Computed values

B2 O11 Sn4 (No. 13) | the study of doping limits (r2SCAN, against HSE06's band edges) | n-type doping limit below the conduction-band bottom: -1.42 eV